Simulation summary

Compound  Space group  Case  Method  Effective NLO coefficient at 1064 nm for optimised phase-matching angles [pm/V]  Phase-matched second-harmonic figure of merit d_eff²/n³ at a fundamental wavelength of 1064 nm [pm²/V²]  Powder d_eff (λ = 1064 nm) [pm/V]  Largest second-harmonic d coefficient for all-parallel polarisations at a fundamental wavelength of 1064 nm [pm/V]
rhombohedral AgBeAlO3  R3m, No. 160  wavelength: 1064  at 1064 nm, r2SCAN carried to HSE06's gap by Miller's rule  1.03  0.10  1.13  1.52